Calculated properties

| Compound | Symmetry | Functional | Remark | Result |
|---|---|---|---|---|
| beta-SnSe | - | optB86b-vdW | - | total spin moment 0.00 μB/formula unit |
| tetragonal MgGdAsO | P4/nmm | hybrid DFT (HSE06) | another spin order may be lower | net moment 7.0 μB per formula unit |
| orthorhombic AlMn₅ | Cmmm | DFT (r2SCAN) | the magnetic order is undecided | magnetic moment 2.00 μB/formula unit |
| ScZrAs2 | I41/amd | DFT (r2SCAN) | - | total spin moment 0.00 μB/formula unit |
| orthorhombic MoTiAs₂ | Pmc2₁ | DFT (r2SCAN) | - | magnetic moment 0.00 μB per formula unit |
| MnHfTe4 | P2/m | r2SCAN+rVV10 | - | net moment 3.22 μB/formula unit |
| orthorhombic CrZrVHfN₄ | Pmm2 | HISS | another spin order may be lower | magnetic moment per formula unit 5.00 μB |
| orthorhombic AcK₂F₅ | Cmcm | DFT (r2SCAN) | - | magnetic moment 0.00 μB per formula unit |
| NbMoF8 | Cmmm | DFT (r2SCAN) | - | magnetic moment per formula unit 0.00 μB |
| beta-Ca₃N₂ | - | hybrid DFT (HSE06) | - | total magnetic moment 0.00 μB/formula unit |
| trigonal CrTe₂ | P3m1 | r2SCAN+rVV10 | - | net moment 0.30 μB/formula unit |
| orthorhombic FeLi₄As₂ | Immm | DFT (r2SCAN) | another spin order may be lower | net moment per formula unit 3.26 μB |